DFT results

Formula; Symmetry; Method; Result
YNiPt2; P4/mmm; r2SCAN meta-GGA; "μ_Y -0.04 μ_B; μ_Ni 0.52 μ_B; μ_Pt 0.07 μ_B"
Y4Sb3; I-43d; r2SCAN+rVV10; "μ_Y 0.30 μ_B; μ_Sb -0.03 μ_B"